Task: estimate the r²SCAN+rVV10 result for Tl₅PaTe₄ (C2/m).
Answer: unit-cell volume 681.6 Å³, number of atoms in the cell 20 and volume per atom 34.08 Å³

Task: estimate the PET-OMat-S+D3(BJ) (machine-learned potential) result for Se₂PtS₆ (C2/m).
Answer: cell volume (Z = 2) 364.3 Å³

Q: What does MACE-MPA-0 (machine-learned potential) give for In₂PbMgCl₆ (R3̄)?
A: The volume of the conventional unit cell (hexagonal axes) is 908.5 Å³ and the number of atoms in the cell is 30.

Task: estimate the AM05 result for TaSi (Cmcm).
Answer: unit cell volume (Z = 4) 119.5 Å³

Task: estimate the r2SCAN result for BaZn₂AlGa₄ (Immm).
Answer: unit cell volume 320.1 Å³ and number of atoms in the cell 16

Q: What does vdW-DF2 give for MgZnCdSSe₂ (Cc)?
A: The cell volume V (Z = 4) is 654.6 Å³ and the volume per atom is 27.28 Å³.

Task: estimate the r2SCAN result for Sr4Ti3GeO12 (Im-3m).
Answer: cell volume (40 atoms) 467.2 Å³

Q: What does r²SCAN+rVV10 give for Y₂CBr₂ (P3̄m1)?
A: The cell volume is 118.5 Å³, the number of formula units Z is 1 and the volume per atom is 23.69 Å³.

Q: What does r2SCAN give for LaIr₂Ga₂ (I4/mmm)?
A: The unit cell volume (Z = 2) is 188.3 Å³ and the volume per atom is 18.83 Å³.

Task: estimate the PBEsol result for caesium hexafluorobromate (CsBrF₆) (R3̄m).
Answer: unit-cell volume (hexagonal axes, Z = 3) 444.2 Å³ and volume per atom 18.51 Å³

Task: estimate the PBE+U result for RbMnAlF6 (Imma).
Answer: unit cell volume (36 atoms) 554.8 Å³

Q: What does r2SCAN give for Nb₂Te₂S (P2₁/m)?
A: The volume of the unit cell (10 atoms) is 231.0 Å³ and the volume per atom is 23.10 Å³.

Q: What does r²SCAN+rVV10 give for Fe2VS4 (Fdd2)?
A: The unit cell volume (56 atoms) is 922.9 Å³.

Q: What does HSEsol give for Au₄CuAg₄ (I4̄2m)?
A: The unit cell volume is 314.5 Å³ and the number of atoms in the cell is 18.

Task: estimate the r2SCAN result for Sr₂LaIn₃ (Cmmm).
Answer: unit-cell volume 780.5 Å³ and number of atoms in the cell 24

Q: What does PET-MAD-S 1.6 (machine-learned potential) give for TaNbO5 (P2/m)?
A: The volume of the conventional unit cell (14 atoms) is 193.2 Å³.